Calculated properties

Cu2BeSiTe4 in I-42m, Cu vacancy, in the growth that favours it most by r2SCAN+rVV10 with HSE06 band edges -> formation energy at the VBM for charge state 0 0.34 eV, formation energy at the VBM for charge state -1 0.38 eV
orthorhombic Cs2Te3 in Cmc2_1, orthorhombic, I dopant on a Te site (ITe), Wyckoff site 8b, x = 0.25, y = 0.33, z = 0.85, growth conditions minimizing the defect formation energy by r2SCAN+rVV10 with HSE06 band edges (remark: further charges may be stable) -> formation energy at the VBM for charge state +1 -0.11 eV, formation energy at the VBM for charge state 0 0.57 eV, formation energy at the VBM for charge state -1 1.86 eV
orthorhombic barium disilicide, In dopant on a Si site (InSi), 4c site (0.41, 0.25, 0.59), most favorable growth conditions for this defect by r2SCAN with HSE06 band edges -> formation energy at the VBM for charge state -1 1.60 eV
tetragonal SrCaSe2 in P4/nmm, tetragonal, Ca self-interstitial (Ca_i), under the most favorable growth conditions for the defect by r2SCAN+rVV10 with HSE06 band edges (remark: further charges may be stable) -> formation energy at the VBM for charge state +2 -1.90 eV, formation energy at the VBM for charge state +1 1.03 eV
RbBS3 in P21/c, Br on S's site, site 4e at 0.06 0.7 0.87, in the growth that favours it most by r2SCAN with HSE06 band edges (remark: further charges may be stable) -> formation energy at the VBM for charge state +1 0.57 eV, formation energy at the VBM for charge state 0 2.06 eV, formation energy at the VBM for charge state -1 3.46 eV
monoclinic Bi2P4O13 in C2/c, monoclinic, Sn dopant on a Bi site (SnBi), under the most favorable growth conditions for the defect by r2SCAN with HSE06 band edges (remark: further charges may be stable) -> formation energy at the VBM for charge state +1 -1.25 eV, formation energy at the VBM for charge state 0 1.56 eV, formation energy at the VBM for charge state -1 4.26 eV
tetragonal InAlSb2 in P-4m2, tetragonal, Si dopant on an Al site (SiAl), under the most favorable growth conditions for the defect by r2SCAN+rVV10 with HSE06 band edges -> formation energy at the VBM for charge state +1 0.30 eV, formation energy at the VBM for charge state 0 1.35 eV, formation energy at the VBM for charge state -1 2.70 eV
tetragonal Sr2ZnN2 in I4/mmm, tetragonal, La dopant on a Sr site (LaSr), under the most favorable growth conditions for the defect by r2SCAN with HSE06 band edges (remark: further charges may be stable) -> formation energy at the VBM for charge state +1 -1.06 eV
monoclinic Sr5Ti2N6 in C2/c, monoclinic, Ti antisite on the Sr site (TiSr), at (0.16, 0.38, 0.72), Wyckoff 8f, defect E_form minimized over allowed chemical potentials by r2SCAN with HSE06 band edges -> formation energy at the VBM for charge state +2 -1.07 eV, formation energy at the VBM for charge state 0 3.06 eV
monoclinic calcium dialuminate in C2/c, monoclinic, Al self-interstitial (Al_i), under the most favorable growth conditions for the defect by r2SCAN with HSE06 band edges (remark: further charges may be stable) -> formation energy at the VBM for charge state +3 -8.73 eV, formation energy at the VBM for charge state +2 -4.31 eV, formation energy at the VBM for charge state +1 -0.36 eV
orthorhombic BaYCuTe2Se in Cmcm, orthorhombic, Nd dopant on an Y site (NdY), under the most favorable growth conditions for the defect by r2SCAN+rVV10 with HSE06 band edges -> formation energy at the VBM for charge state 0 0.10 eV
CsOH in Pnma, interstitial Li, in the growth that favours it most by r2SCAN with HSE06 band edges -> formation energy at the VBM for charge state +1 -2.34 eV
monoclinic Al7BN8 in Cm, monoclinic, N antisite on the B site (NB), under the most favorable growth conditions for the defect by r2SCAN with HSE06 band edges -> formation energy at the VBM for charge state +2 3.80 eV, formation energy at the VBM for charge state +1 4.72 eV, formation energy at the VBM for charge state 0 6.66 eV, formation energy at the VBM for charge state -1 8.64 eV, formation energy at the VBM for charge state -2 12.29 eV
cubic zinc oxide in F-43m, cubic, F dopant on an O site (FO), under the most favorable growth conditions for the defect by r2SCAN with HSE06 band edges (remark: further charges may be stable) -> formation energy at the VBM for charge state +1 -2.01 eV, formation energy at the VBM for charge state 0 0.36 eV
Ti2SnO6 in P-31m, Sn vacancy, in the growth that favours it most by r2SCAN with HSE06 band edges -> formation energy at the VBM for charge state +1 5.28 eV, formation energy at the VBM for charge state 0 6.33 eV, formation energy at the VBM for charge state -1 8.52 eV, formation energy at the VBM for charge state -4 11.44 eV
orthorhombic CuHg2InS4 in Pmn2_1, orthorhombic, vacant In site (VIn), under the most favorable growth conditions for the defect by r2SCAN with HSE06 band edges -> formation energy at the VBM for charge state +1 2.11 eV, formation energy at the VBM for charge state -1 2.77 eV, formation energy at the VBM for charge state -3 3.98 eV
hexagonal Ba3(BO3)As in P6_3/mmc, hexagonal, Fe dopant on a Ba site (FeBa), Wyckoff site 2b, x = 0, y = 0, z = 0.25, growth conditions minimizing the defect formation energy by r2SCAN with HSE06 band edges -> formation energy at the VBM for charge state 0 2.79 eV, formation energy at the VBM for charge state -1 4.48 eV, formation energy at the VBM for charge state -2 6.62 eV
In2TeO6 in P321, interstitial O, in the growth that favours it most by r2SCAN with HSE06 band edges -> formation energy at the VBM for charge state +2 1.30 eV, formation energy at the VBM for charge state +1 1.98 eV, formation energy at the VBM for charge state 0 3.65 eV, formation energy at the VBM for charge state -1 6.74 eV, formation energy at the VBM for charge state -2 9.59 eV
skutterudite iridium triphosphide, S dopant on a P site (SP), under the most favorable growth conditions for the defect by r2SCAN with HSE06 band edges -> formation energy at the VBM for charge state +1 1.19 eV, formation energy at the VBM for charge state 0 1.11 eV, formation energy at the VBM for charge state -1 1.31 eV
tetragonal NaLi3SiO4 in I4_1/a, tetragonal, vacant O site (VO), at (0.1, 0.41, 0.45), Wyckoff 16f, defect E_form minimized over allowed chemical potentials by r2SCAN with HSE06 band edges (remark: further charges may be stable) -> formation energy at the VBM for charge state +1 -2.21 eV
cubic beryllium telluride in F-43m, cubic, Ga dopant on a Be site (GaBe), under the most favorable growth conditions for the defect by r2SCAN with HSE06 band edges -> formation energy at the VBM for charge state +1 -0.43 eV, formation energy at the VBM for charge state -1 3.83 eV
high-temperature La2WO6, vacant La site (VLa), Wyckoff position 2a at (0, 0.04, 0), chemical potentials most favourable to the defect by r2SCAN with HSE06 band edges (remark: further charges may be stable) -> formation energy at the VBM for charge state -3 8.65 eV
rhombohedral CaSi(BO3)2 in R-3, rhombohedral, vacant O site (VO), under the most favorable growth conditions for the defect by r2SCAN with HSE06 band edges -> formation energy at the VBM for charge state +2 -6.04 eV, formation energy at the VBM for charge state +1 -1.42 eV, formation energy at the VBM for charge state 0 2.33 eV, formation energy at the VBM for charge state -1 8.80 eV, formation energy at the VBM for charge state -2 16.16 eV
orthorhombic La3AlO6 in Cmc2_1, orthorhombic, H interstitial (H_i), under the most favorable growth conditions for the defect by r2SCAN with HSE06 band edges -> formation energy at the VBM for charge state +1 -2.09 eV, formation energy at the VBM for charge state -1 5.11 eV
zinc-blende GeSi in F-43m, cubic, Er dopant on a Si site (ErSi), under the most favorable growth conditions for the defect by r2SCAN with HSE06 band edges -> formation energy at the VBM for charge state 0 3.59 eV, formation energy at the VBM for charge state -1 4.14 eV
cubic Zn8Se7S in F-43m, cubic, S antisite on the Se site (SSe), Wyckoff position 4a at (0, 0, 0), chemical potentials most favourable to the defect by r2SCAN with HSE06 band edges -> formation energy at the VBM for charge state 0 0.07 eV
monoclinic Nb2OF8 in P2/c, monoclinic, H interstitial (H_i), under the most favorable growth conditions for the defect by r2SCAN+rVV10 with HSE06 band edges -> formation energy at the VBM for charge state +1 -3.52 eV, formation energy at the VBM for charge state 0 0.68 eV, formation energy at the VBM for charge state -1 7.00 eV
triclinic Y3CuO6 in P-1, triclinic, vacant Y site (VY), 2i site at (0.39, 0.47, 0.73), in equilibrium with the host's decomposition products by r2SCAN with HSE06 band edges (remark: further charges may be stable) -> formation energy at the VBM for charge state +2 2.08 eV, formation energy at the VBM for charge state +1 2.35 eV, formation energy at the VBM for charge state 0 3.07 eV, formation energy at the VBM for charge state -1 4.29 eV, formation energy at the VBM for charge state -2 6.01 eV, formation energy at the VBM for charge state -3 7.81 eV
tetragonal Ca3BN3 in P4/mmm, tetragonal, vacant N site (VN), 1c site (0.5, 0.5, 0), most favorable growth conditions for this defect by r2SCAN with HSE06 band edges (remark: further charges may be stable) -> formation energy at the VBM for charge state +2 -1.77 eV, formation energy at the VBM for charge state +1 -0.89 eV, formation energy at the VBM for charge state 0 0.41 eV
triclinic C18H15CrNO3 in P-1, triclinic, Cl dopant on an O site (ClO), 2i site at (0.41, 0.1, 0.03), in equilibrium with the host's decomposition products by r2SCAN+rVV10 with HSE06 band edges -> formation energy at the VBM for charge state +1 2.33 eV, formation energy at the VBM for charge state 0 3.84 eV, formation energy at the VBM for charge state -1 7.25 eV
Cs2NaErCl6 in Fm-3m, Mg on Er's site, in the growth that favours it most by r2SCAN+rVV10 with HSE06 band edges (remark: further charges may be stable) -> formation energy at the VBM for charge state +1 1.02 eV, formation energy at the VBM for charge state 0 0.75 eV, formation energy at the VBM for charge state -1 2.78 eV
AgCu2AsS4 in I-42m, S vacancy, in the growth that favours it most by r2SCAN with HSE06 band edges (remark: further charges may be stable) -> formation energy at the VBM for charge state 0 0.76 eV